DFT results

According to r²SCAN+SOC, holes in SrGaNbO5 in C2/c has a peak τ-scaled power factor σS²/τ at 300 K of 13 ×10¹⁰ W/(m K² s), a peak τ-scaled power factor σS²/τ at 600 K of 21 ×10¹⁰ W/(m K² s) and a peak τ-scaled power factor σS²/τ at 900 K of 25 ×10¹⁰ W/(m K² s).
According to r²SCAN+rVV10, rhombohedral RbScGa₂Cl₆ in R3, no. 146 has a Sc NQCC (absolute value) of 0.675 MHz and a maximum scandium nuclear quadrupole resonance (NQR) frequency of 0.145 MHz.
According to r²SCAN, monoclinic Mg₂ZnS₃ in Cc, no. 9 has a ρ_calc of 2.69 g/cm3, an E_compound − E_competing phases of 31 meV atom⁻¹ and an E_coh per atom of 3.71 eV/atom.
According to AM05, the (0 1 0) surface plane of orthorhombic ZrAuAl₂ in Cmcm, no. 63 (15.3 Å film) has a vacuum work function of 3.4 eV.